Calculated properties

We ran r2SCAN on Nb11Ru (Immm) and found that its energy above hull is 6 meV/atom, its cohesive energy is 6.51 eV/atom, its states at Fermi level is 1.05 per eV per atom, its unenhanced Sommerfeld coefficient is 29.8 mJ/(mol K²) and its density is 8.86 g/cm³. We ran r2SCAN on PtIn₂ co-doped with Au (1 of 7 Pt sites) and Pb (1 of 14 In sites) and found that its volume change on forming from the elements is -2.52 %, its heat of formation is -0.537 eV/atom and its energy above competing phases is 0.012 eV/atom. When CaLa₂As₃ (P-3m1, trigonal) is calculated with r²SCAN+rVV10, the energy above hull is 114 meV/atom, the cohesive energy is 4.85 eV/atom, the states at Fermi level is 0.90 per eV per atom, the unenhanced Sommerfeld coefficient is 12.72 mJ/(mol K²) and the density is 5.25 g/cm³. When PtSbS (P2₁3, cubic) is calculated with r2SCAN, the vibrational entropy (50 K) is 13.2 J/(mol K), the vibrational entropy (100 K) is 38.4 J/(mol K), the vibrational entropy (200 K) is 79.2 J/(mol K), the vibrational entropy (298 K) is 106.5 J/(mol K), the vibrational entropy (600 K) is 157.2 J/(mol K) and the vibrational entropy (1000 K) is 195.3 J/(mol K). We ran r²SCAN+rVV10 on AgCuHgSnSe4 (I-4) and found that its energy above hull is 23 meV/atom, its cohesive energy is 3.07 eV/atom, its states at Fermi level is 0.006 per eV per atom, its unenhanced Sommerfeld coefficient is 0.120 mJ/(mol K²), its density is 6.46 g/cm³ and its formation energy with spin-orbit coupling is -0.283 eV/atom. We ran PBEsol on Ta4As5P3 (P1) and found that its mean linear thermal expansion coefficient at 300 K is 6.062 10⁻⁶/K, its mean Grüneisen parameter at 300 K is 1.270, its heat capacity at constant pressure at 300 K is 274.0 J/(mol K) and its entropy at 298.15 K is 329.4 J/(mol K). We ran PET-MAD, harmonic, on a structure that the potential relaxed and DFT didn't on Pd₃InAs₃ (Pm, monoclinic) and found that its ratio of the lowest phonon gap's upper edge to its lower (1 if there is no gap) by a learned potential is 1, its zero-point energy by a learned potential is 28.3 meV per atom and its vibrational entropy at 298 K by a learned potential is 252.0 J/(mol K). When Ti₂BiS (R3m, rhombohedral) is calculated with r2SCAN, the energy above hull is 107 meV/atom, the cohesive energy is 4.49 eV/atom, the states at Fermi level is 0.76 per eV per atom, the unenhanced Sommerfeld coefficient is 7.16 mJ/(mol K²), the density is 7.53 g/cm³ and the formation energy with spin-orbit coupling is -0.822 eV/atom. We ran PBEsol+DMFT on δ′-Ti₂N and found that its electronic heat capacity coefficient γ is 3.915 mJ/(mol K²). We ran r2SCAN on NbV₅Ga₂ (Pbam, orthorhombic) and found that its energy above hull is 87 meV/atom, its cohesive energy is 4.63 eV/atom, its states at Fermi level is 0.77 per eV per atom, its unenhanced Sommerfeld coefficient is 14.64 mJ/(mol K²) and its density is 7.18 g/cm³. We ran r2SCAN on Cu₃Se₄ (C2/m, monoclinic) and found that its energy above hull is 78 meV/atom, its cohesive energy is 3.21 eV/atom, its states at Fermi level is 0.53 per eV per atom, its unenhanced Sommerfeld coefficient is 8.75 mJ/(mol K²) and its density is 6.45 g/cm³. When MgZn₁₃ (Fm-3c, cubic) is calculated with r2SCAN, the energy above hull is 29 meV/atom, the cohesive energy is 1.50 eV/atom, the states at Fermi level is 0.12 per eV per atom, the unenhanced Sommerfeld coefficient is 3.9 mJ/(mol K²) and the density is 6.70 g/cm³. When Rb₂MoBr₅I (I4mm, tetragonal) is calculated with PBEsol+DMFT, the electronic heat capacity coefficient γ is 123.12 mJ/(mol K²). When the (100) BaPd₂SnSb surface (P4/nmm, tetragonal) (slab thickness = 4.7 Å) is calculated with PBEsol+DMFT, the electronic heat capacity coefficient γ is 9.635 mJ/(mol K²). We ran PBEsol+DMFT on CaTiRhP₂ (I-4m2, tetragonal) (fixed CaMnRhP₂ cell) and found that its electronic heat capacity coefficient γ is 16.785 mJ/(mol K²). We ran r2SCAN on Pd₃TlH (Pm-3m, cubic) and found that its vibrational entropy (50 K) is 24.5 J/(mol K), its vibrational entropy (100 K) is 70.0 J/(mol K), its vibrational entropy (200 K) is 136.5 J/(mol K), its vibrational entropy (298 K) is 180.5 J/(mol K), its vibrational entropy (600 K) is 264.0 J/(mol K) and its vibrational entropy (1000 K) is 327.0 J/(mol K).